Simulation summary

Compound & Space group & Functional & Least direct gap by G0W0 from r2SCAN [eV] & Excess of the least direct gap over the band gap by G0W0 from r2SCAN [eV] \\
\hline
O5PdSe2 & No. 15 & G₀W₀@r2SCAN & 2.97 & 0.00 \\